Calculated properties

CuPt-ordered InP0.5As0.5 (space group R3m, No. 160) | PBEsol | lowest zone-centre optic mode frequency (negative when imaginary): 46.81 cm-1 | αV/3 (300 K): 5.170 ×10⁻⁶ K⁻¹ | macroscopic Grüneisen parameter at 300 K: 0.654 | constant-pressure heat capacity at 300 K: 46.60 J/(mol K) | entropy (298.15 K): 70.90 J/(mol K)
TlBiTe2 (space group R-3m) | PET-OMAD-S (machine-learned potential) | lowest zone-centre optic mode frequency (negative when imaginary): 48.63 cm-1 | αV/3 (300 K): 19.26 ×10⁻⁶ K⁻¹ | macroscopic Grüneisen parameter at 300 K: 1.465 | constant-pressure heat capacity at 300 K: 101.24 J/(mol K) | entropy (298.15 K): 220.32 J/(mol K)
MgPdBi (space group F-43m) | PET-OMAD-S (machine-learned potential) | lowest zone-centre optic mode frequency (negative when imaginary): 131.8 cm-1 | αV/3 (300 K): 17.12 ×10⁻⁶ K⁻¹ | macroscopic Grüneisen parameter at 300 K: 2.134 | constant-pressure heat capacity at 300 K: 74.34 J/(mol K) | entropy (298.15 K): 119.85 J/(mol K)
L21 ScPd2Al | PBEsol | lowest zone-centre optic mode frequency (negative when imaginary): 101.1 cm-1 | αV/3 (300 K): 13.15 ×10⁻⁶ K⁻¹ | macroscopic Grüneisen parameter at 300 K: 2.284 | constant-pressure heat capacity at 300 K: 97.68 J/(mol K) | entropy (298.15 K): 140.08 J/(mol K)
orthorhombic TaMo2 (space group Fmmm, No. 69) | PET-OMAD-S (machine-learned potential) | lowest zone-centre optic mode frequency (negative when imaginary): 125.8 cm-1 | αV/3 (300 K): 5.296 ×10⁻⁶ K⁻¹ | macroscopic Grüneisen parameter at 300 K: 1.520 | constant-pressure heat capacity at 300 K: 70.95 J/(mol K) | entropy (298.15 K): 93.87 J/(mol K)
cubic PtIn2 (space group Fm-3m, No. 225) | PET-OMAD-S (machine-learned potential) | lowest zone-centre optic mode frequency (negative when imaginary): 134.9 cm-1 | αV/3 (300 K): 12.44 ×10⁻⁶ K⁻¹ | macroscopic Grüneisen parameter at 300 K: 1.966 | constant-pressure heat capacity at 300 K: 74.55 J/(mol K) | entropy (298.15 K): 129.75 J/(mol K)
tetragonal TaP (space group I41md, No. 109) | PBEsol | lowest zone-centre optic mode frequency (negative when imaginary): 144.1 cm-1 | αV/3 (300 K): 5.031 ×10⁻⁶ K⁻¹ | macroscopic Grüneisen parameter at 300 K: 1.423 | constant-pressure heat capacity at 300 K: 43.30 J/(mol K) | entropy (298.15 K): 48.04 J/(mol K)
cubic PtCu2 (space group Fd-3m, No. 227) | PBEsol | lowest zone-centre optic mode frequency (negative when imaginary): 56.63 cm-1 | αV/3 (300 K): 13.99 ×10⁻⁶ K⁻¹ | macroscopic Grüneisen parameter at 300 K: 2.763 | constant-pressure heat capacity at 300 K: 73.68 J/(mol K) | entropy (298.15 K): 109.47 J/(mol K)
half-Heusler MgNiSb (space group F-43m, No. 216) | PBEsol | lowest zone-centre optic mode frequency (negative when imaginary): 178.1 cm-1 | αV/3 (300 K): 13.15 ×10⁻⁶ K⁻¹ | macroscopic Grüneisen parameter at 300 K: 1.697 | constant-pressure heat capacity at 300 K: 72.30 J/(mol K) | entropy (298.15 K): 95.01 J/(mol K)
trigonal Al3P2N (space group P3m1, No. 156) | PBEsol | lowest zone-centre optic mode frequency (negative when imaginary): 86.78 cm-1 | αV/3 (300 K): 5.965 ×10⁻⁶ K⁻¹ | CTE perpendicular to c at 300 K: 9.639 ×10⁻⁶ K⁻¹ | linear thermal expansivity along c at 300 K: -1.383 ×10⁻⁶ K⁻¹ | macroscopic Grüneisen parameter at 300 K: 0.931 | constant-pressure heat capacity at 300 K: 119.16 J/(mol K)
δ′-LiAl3 (space group Pm-3m, No. 221) | PBEsol | lowest zone-centre optic mode frequency (negative when imaginary): 214.8 cm-1 | αV/3 (300 K): 18.12 ×10⁻⁶ K⁻¹ | macroscopic Grüneisen parameter at 300 K: 1.576 | constant-pressure heat capacity at 300 K: 91.92 J/(mol K) | entropy (298.15 K): 97.64 J/(mol K)
tetragonal NaZnP (space group P4/nmm, No. 129) | PET-OMAD-S (machine-learned potential) | lowest zone-centre optic mode frequency (negative when imaginary): 113.1 cm-1 | αV/3 (300 K): 26.37 ×10⁻⁶ K⁻¹ | CTE perpendicular to c at 300 K: 25.26 ×10⁻⁶ K⁻¹ | linear thermal expansivity along c at 300 K: 28.61 ×10⁻⁶ K⁻¹ | macroscopic Grüneisen parameter at 300 K: 1.700 | constant-pressure heat capacity at 300 K: 72.93 J/(mol K)